Calculations on LiC (011) on top of ferroelectric orthorhombic ZrO$_2$ (100) with r2SCAN+rVV10 yield a work of separation of 1.13 J m⁻², a minimum interfacial distance of 1.81 Å and a dipole potential step across the interface of -1.53 eV.
With r2SCAN+rVV10, we obtain for Fm-3m LuS(100) on Pnma Nb2C(011) a work of separation of 2.19 J m⁻², a minimum interfacial distance of 2.35 Å and a contact potential V$_c$ of -1.48 eV.
With r2SCAN+rVV10, we obtain for GeSb$_2$Te$_4$ (0001) on top of YI$_3$ (0001) a work of separation of 0.23 J m⁻², a minimum interfacial distance of 4.15 Å and a dipole potential step across the interface of 0.11 eV.
Calculations on AlInAs$_2$ (100) [zincblende (110)] on top of Ag$_2$SeO$_4$ (011) with r2SCAN+rVV10 yield a work of separation of 1.45 J m⁻², a minimum interfacial distance of 1.81 Å and a dipole potential step across the interface of 0.31 eV.
Calculations on Na (110) on top of Ti$_3$Ge (110), lattice match 4 with r2SCAN+rVV10 yield a work of separation of 1.05 J m⁻², a minimum interfacial distance of 2.94 Å and a contact potential V$_c$ of -0.834 eV.
Calculations on ZrSi$_2$ (010) on top of TiSe$_2$ (0001) with r2SCAN+rVV10 yield a work of separation of 1.96 J m⁻², a minimum interfacial distance of 2.65 Å and a contact potential V$_c$ of -2.06 eV.
With r2SCAN+rVV10, we obtain for AlGaN$_2$ (010) [wurtzite (10-10)] on top of Nb$_2$O$_5$ (001), lattice match 2 a work of separation of 0.761 J m⁻², a minimum interfacial distance of 1.86 Å and a dipole potential step across the interface of -0.691 eV.
With r2SCAN+rVV10, we obtain for TaSb$_2$ (001) on top of Fe$_3$Al (110) a work of separation of 3.54 J m⁻², a minimum interfacial distance of 2.40 Å and a contact potential V$_c$ of -1.03 eV.